Calculated properties

r²SCAN+rVV10 gives Sr2CuAl in R3m a ratio of absorption cross-section to particle volume for a small sphere suspended in water at wavelengths of 400 to 700 nm of 58 μm²/μm³ and a ratio of absorption cross-section to particle volume for a small sphere suspended in water at wavelengths of 700 to 1350 nm of 7.1 μm²/μm³.

DFT (r2SCAN) gives ZrPt9Sb2 in P4/mmm a ratio of absorption cross-section to particle volume for a small sphere suspended in water at wavelengths of 400 to 700 nm of 9.3 μm²/μm³ and a ratio of absorption cross-section to particle volume for a small sphere suspended in water at wavelengths of 700 to 1350 nm of 3.2 μm²/μm³.

DFT (r2SCAN) gives Zn2SiAs3 in Imm2 a ratio of absorption cross-section to particle volume for a small sphere suspended in water at wavelengths of 400 to 700 nm of 11 μm²/μm³ and a ratio of absorption cross-section to particle volume for a small sphere suspended in water at wavelengths of 700 to 1350 nm of 4.8 μm²/μm³.

DFT (r2SCAN) predicts that Ba3Pd2Ag2Zn4 in P-3m1 has a ratio of absorption cross-section to particle volume for a small sphere suspended in water at wavelengths of 400 to 700 nm of 25 μm²/μm³ and a ratio of absorption cross-section to particle volume for a small sphere suspended in water at wavelengths of 700 to 1350 nm of 6.9 μm²/μm³.

DFT (r2SCAN) gives BaMg2RhIn in P4/mmm a ratio of absorption cross-section to particle volume for a small sphere suspended in water at wavelengths of 400 to 700 nm of 14 μm²/μm³ and a ratio of absorption cross-section to particle volume for a small sphere suspended in water at wavelengths of 700 to 1350 nm of 8.8 μm²/μm³.

DFT (r2SCAN) gives Hf7As2P2 in Imm2 a ratio of absorption cross-section to particle volume for a small sphere suspended in water at wavelengths of 400 to 700 nm of 14 μm²/μm³ and a ratio of absorption cross-section to particle volume for a small sphere suspended in water at wavelengths of 700 to 1350 nm of 5.1 μm²/μm³.

DFT (r2SCAN) predicts that Ga3Sn5 in P4/mmm has a ratio of absorption cross-section to particle volume for a small sphere suspended in water at wavelengths of 400 to 700 nm of 4.4 μm²/μm³ and a ratio of absorption cross-section to particle volume for a small sphere suspended in water at wavelengths of 700 to 1350 nm of 0.85 μm²/μm³.

DFT (r2SCAN) predicts that L10 PdCd has a ratio of absorption cross-section to particle volume for a small sphere suspended in water at wavelengths of 400 to 700 nm of 28 μm²/μm³ and a ratio of absorption cross-section to particle volume for a small sphere suspended in water at wavelengths of 700 to 1350 nm of 4.9 μm²/μm³.

DFT (r2SCAN) gives RhGeSb in P21/c a ratio of absorption cross-section to particle volume for a small sphere suspended in water at wavelengths of 400 to 700 nm of 11 μm²/μm³ and a ratio of absorption cross-section to particle volume for a small sphere suspended in water at wavelengths of 700 to 1350 nm of 7.3 μm²/μm³.

DFT (r2SCAN) gives Ag3SnSb in P21/m a ratio of absorption cross-section to particle volume for a small sphere suspended in water at wavelengths of 400 to 700 nm of 16 μm²/μm³ and a ratio of absorption cross-section to particle volume for a small sphere suspended in water at wavelengths of 700 to 1350 nm of 3.0 μm²/μm³.

DFT (r2SCAN) predicts that YHf4Zn5 in P4/mmm has a ratio of absorption cross-section to particle volume for a small sphere suspended in water at wavelengths of 400 to 700 nm of 14 μm²/μm³ and a ratio of absorption cross-section to particle volume for a small sphere suspended in water at wavelengths of 700 to 1350 nm of 4.0 μm²/μm³.

r²SCAN+rVV10 predicts that GaBi (gallium bismuthide) in P4/nmm has a ratio of absorption cross-section to particle volume for a small sphere suspended in water at wavelengths of 400 to 700 nm of 7.4 μm²/μm³ and a ratio of absorption cross-section to particle volume for a small sphere suspended in water at wavelengths of 700 to 1350 nm of 4.3 μm²/μm³.

DFT (r2SCAN) gives Ta3SnB2 in P63/mmc a ratio of absorption cross-section to particle volume for a small sphere suspended in water at wavelengths of 400 to 700 nm of 13 μm²/μm³ and a ratio of absorption cross-section to particle volume for a small sphere suspended in water at wavelengths of 700 to 1350 nm of 5.3 μm²/μm³.

DFT (r2SCAN) gives V7Si in I4/mmm a ratio of absorption cross-section to particle volume for a small sphere suspended in water at wavelengths of 400 to 700 nm of 11 μm²/μm³ and a ratio of absorption cross-section to particle volume for a small sphere suspended in water at wavelengths of 700 to 1350 nm of 4.4 μm²/μm³.

r²SCAN+rVV10 predicts that Sr2PdCuSb2 in P-6m2 has a ratio of absorption cross-section to particle volume for a small sphere suspended in water at wavelengths of 400 to 700 nm of 18 μm²/μm³ and a ratio of absorption cross-section to particle volume for a small sphere suspended in water at wavelengths of 700 to 1350 nm of 9.3 μm²/μm³.

DFT (r2SCAN) predicts that NiRh4ZnAl2 in P4/mmm has a ratio of absorption cross-section to particle volume for a small sphere suspended in water at wavelengths of 400 to 700 nm of 15 μm²/μm³ and a ratio of absorption cross-section to particle volume for a small sphere suspended in water at wavelengths of 700 to 1350 nm of 4.3 μm²/μm³.